At the DFT (r2SCAN) level, hexagonal ZrHfC₂ [P6̄m2] shows a unit-cell volume of 50.94 Å³ and a number of formula units Z of 1. According to PET-OMat-S (machine-learned potential), rhombohedral CoAgCu₂ [R3̄m] has a cell volume (hexagonal axes) of 158.8 Å³ and a number of atoms in the cell of 12. At the r2SCAN+rVV10 level, trigonal RbK₂Br₃ [P3̄m1] shows a volume of the conventional unit cell (Z = 1) of 219.7 Å³. According to DFT (r2SCAN), FeIr3O8 [Immm] has a cell volume V of 253.4 Å³ and a number of atoms in the cell of 24. At the MACE-MPA-0 (machine-learned potential) level, trigonal Sr₃Pb₂Nb₄O₁₅ [P3m1] shows a volume of the conventional unit cell of 338.5 Å³ and a number of atoms in the cell of 24. At the r2SCAN+rVV10 level, tetragonal copper germanide [I4/mmm] shows a volume of the unit cell (8 atoms) of 97.92 Å³ and a volume per atom of 12.24 Å³. According to PET-MAD-S 1.6 (machine-learned potential), tetragonal BaZnGa₂Al [I4̄m2] has a unit-cell volume of 221.6 Å³, a number of formula units Z of 2 and a volume per atom of 22.16 Å³. At the DFT (r2SCAN) level, monoclinic CoIr₂ [C2/m] shows a unit cell volume (Z = 4) of 159.0 Å³. According to PET-OMAD-S+D3(BJ) (machine-learned potential), Sc2InYN4 [Cmmm] has a unit-cell volume (Z = 2) of 192.4 Å³. According to DFT (r2SCAN), hexagonal Hf₅Ir₃ [P6₃/mcm] has a cell volume (16 atoms) of 300.6 Å³. According to MACE-MPA-0 (machine-learned potential), monoclinic In₄Ga₂P₃Sb₃ [Cm] has a volume of the conventional unit cell (24 atoms) of 691.5 Å³. According to DFT (PBEsol), tetragonal MnAu [P4/mmm] has a conventional cell volume (Z = 1) of 30.89 Å³.